compound; symmetry; case; method; result
Hf₃V₃Ga₂B; P6̄2m; -; r2SCAN meta-GGA; average volume per atom 15.6 Å3/atom
K2LaNpO6; Fm-3m; -; r2SCAN meta-GGA; calculated band gap E_g 1.39 eV
ThHgAsP; P3m1; -; HSE06 hybrid DFT; formation energy from the elements -0.74 eV/atom
KSc(C₂O₄)₂·2H₂O; P6₂22; -; DD-r2SCANH; DD-r²SCANH E_g(min. direct) − E_g(fundamental) 0.02 eV
A15 V₃Sn; -; -; DFT (PBEsol); "near-Fermi-level density of states (DOS, window half-width ≈ 0.2 eV) 1.454 states/eV per atom; G_Hill 11.44 GPa; E_VRH 33.59 GPa; elastic tensor component C11 224.3 GPa; elastic tensor component C12 156.9 GPa; elastic tensor component C44 4.40 GPa"
BiGaWO₆; P312; -; r2SCAN meta-GGA; net magnetization 0.00 μ_B/atom
ordered AlP₀.₅Sb₀.₅; P3m1; -; DFT (PBEsol); formation energy from the elements -0.26 eV/atom
Ca2Y2SiS3; Pmmn; -; r2SCAN meta-GGA; formation energy from the elements -1.85 eV/atom
RuAgRh₂; P3m1; -; DFT (PBEsol); "lowest zone-center optical phonon frequency (negative if imaginary) 67.68 cm^-1; ab-plane electron-phonon resistivity at room temperature 16.04 uOhm cm; phonon-limited electrical resistivity ρ_c at room temperature 32.95 uOhm cm; λ 0.478; electron mean free path at room temperature 3.901 nm"
orthorhombic LaTiO3; Pnma; double counting: following, kelvin: 600; PBEsol+DMFT at 600 K; spectral weight on magnetic ions normalised to the total at the poorer edge of the DMFT energy gap, assigned 0 if there is no gap or a broad band sets it 84 %
CsCl-type TiRu; -; +3% equibiaxial strain in (110); DFT (PBE); lowest zone-center optical phonon frequency (negative if imaginary) 185.6 cm^-1
InGe2SCl; P3m1; -; vdW-DF3-opt2; average volume per atom 26.2 Å3/atom